Simulation summary

* CoTi4S8 (space group C2/m), double counting: fixed, kelvin: 600: PBEsol+DMFT at 600 K with a fixed double counting, paramagnetic DMFT gap in the paramagnetic phase 0.0 eV, largest persistent on-site moment along one axis in the paramagnetic DMFT solution 1.4 μ_B, largest unscreened (instantaneous) local moment along one axis within DMFT 1.78 μ_B
* MnV$_{4}$O$_{5}$ (space group #166): r²SCAN+U largest site-resolved magnetic moment 4.23 μ_B, magnetisation μ$_{0M}$ 0.00 T, energy advantage of parallel spin alignment over the best alternative arrangement -251 meV per magnetic atom